Task: estimate the DFT (LDA) result for rhombohedral MgLa<sub>2</sub>SiO<sub>6</sub> in R-3, no. 148.
Answer: volume of the conventional unit cell (hexagonal axes) 319.9 Å³, number of formula units Z 3 and volume per atom 10.66 Å³

Q: What does hybrid DFT (HSE06) give for tetragonal KTlCl<sub>4</sub> in I4<sub>1</sub>/a, no. 88?
A: The volume of the conventional unit cell is 773.1 Å³ and the number of atoms in the cell is 24.

Q: What does DFT (LDA) give for tetragonal SrZnBiSb in I4/mmm, no. 139?
A: The volume of the conventional unit cell (16 atoms) is 429.3 Å³ and the volume per atom is 26.83 Å³.

Task: estimate the hybrid DFT (HSE06) result for rhombohedral GaSiP in R3m, no. 160.
Answer: volume of the conventional unit cell (hexagonal axes, 18 atoms) 365.4 Å³

Task: estimate the PET-OMAD-S (machine-learned potential) result for tetragonal CsBaBi in P4/nmm, no. 129.
Answer: volume of the conventional unit cell 319.4 Å³, number of atoms in the cell 6 and volume per atom 53.23 Å³

Q: What does r2SCAN+rVV10 give for triclinic Hf<sub>2</sub>Te<sub>4</sub>O<sub>11</sub>Cl<sub>2</sub> in P-1, no. 2?
A: The volume of the conventional unit cell (Z = 2) is 631.9 Å³.

Q: What does HSE06+D3 give for Cd4Te2SeS in I-4?
A: The volume of the conventional unit cell is 472.5 Å³ and the number of formula units Z is 2.

Task: estimate the r2SCAN+rVV10 result for Cs3CuTeS9 in Cmce.
Answer: volume of the conventional unit cell (112 atoms) 3269 Å³

Task: estimate the DFT-PBEsol result for Nb2Mo4IrGa in Pm.
Answer: volume of the conventional unit cell (8 atoms) 124.2 Å³

Q: What does DFT-PBEsol give for monoclinic KLaZrTiO<sub>6</sub> in P2/m, no. 10?
A: The volume of the conventional unit cell is 128.6 Å³ and the number of formula units Z is 1.

Task: estimate the PET-MAD-S 1.6 (machine-learned potential) result for tetragonal AuLi in I4<sub>1</sub>/amd, no. 141.
Answer: volume of the conventional unit cell 124.2 Å³ and number of formula units Z 4

Q: What does DFT (r2SCAN) give for orthorhombic K<sub>2</sub>LiAs in Cmcm, no. 63?
A: The volume of the conventional unit cell is 484.8 Å³ and the number of formula units Z is 4.

Q: What does r2SCAN+D3(BJ) give for rhombohedral Bi<sub>3</sub>Se<sub>4</sub> in R-3m, no. 166?
A: The volume of the conventional unit cell (hexagonal axes, Z = 3) is 610.6 Å³ and the volume per atom is 29.08 Å³.

Q: What does rev-vdW-DF2 give for InGaSSe in Cm?
A: The volume of the conventional unit cell (8 atoms) is 189.3 Å³.

Q: What does r2SCAN+rVV10 give for orthorhombic Ra<sub>2</sub>ZnP<sub>2</sub> in Ibam, no. 72?
A: The volume of the conventional unit cell (20 atoms) is 604.6 Å³.

Task: estimate the DFT (r2SCAN) result for monoclinic SrAl<sub>2</sub>Se<sub>4</sub> in C2/c, no. 15.
Answer: volume of the conventional unit cell (Z = 4) 781.5 Å³

Task: estimate the DFT (r2SCAN) result for tetragonal PrNi<sub>9</sub>Si<sub>2</sub> in I4<sub>1</sub>/amd, no. 141.
Answer: volume of the conventional unit cell 586.1 Å³ and number of atoms in the cell 48

Task: estimate the DFT (r2SCAN) result for monoclinic CoPt<sub>7</sub>Ge<sub>4</sub> in Pm, no. 6.
Answer: volume of the conventional unit cell (Z = 1) 181.6 Å³

Q: What does DFT (r2SCAN) give for rhombohedral Sr<sub>6</sub>YGa(BO<sub>3</sub>)<sub>6</sub> in R-3, no. 148?
A: The volume of the conventional unit cell (hexagonal axes) is 1175 Å³ and the number of atoms in the cell is 96.

Task: estimate the DFT (r2SCAN) result for triclinic Co<sub>2</sub>CuPtAl<sub>4</sub> in P1, no. 1.
Answer: volume of the conventional unit cell (Z = 1) 102.5 Å³ and volume per atom 12.81 Å³

Q: What does DFT-PBEsol give for rhombohedral Al in R-3m, no. 166?
A: The volume of the conventional unit cell (hexagonal axes) is 835.6 Å³, the number of atoms in the cell is 36 and the volume per atom is 23.21 Å³.

Task: estimate the revPBE result for alpha-Ti<sub>3</sub>SiC<sub>2</sub>.
Answer: volume of the conventional unit cell 147.0 Å³, number of formula units Z 2 and volume per atom 12.25 Å³

Task: estimate the HSEsol result for rhombohedral InAl<sub>4</sub>N<sub>2</sub>P<sub>3</sub> in R3m, no. 160.
Answer: volume of the conventional unit cell (hexagonal axes) 506.9 Å³ and number of atoms in the cell 30

Task: estimate the MACE-MPA-0 (machine-learned potential) result for Pb3SiGe4 in P3m1.
Answer: volume of the conventional unit cell 235.9 Å³ and number of formula units Z 1